Computed values

Crystal & Symmetry & Method & PDOS(E_F) of hafnium 5d orbitals per eV per atom of Hf & PDOS(E_F) of palladium 4d orbitals per eV per atom of Pd & PDOS(E_F) of gold 5d orbitals per eV per atom of Au \\
\hline
HfPd3Au2 & Cmmm & r2SCAN meta-GGA & 0.60 & 0.13 & 0.084 \\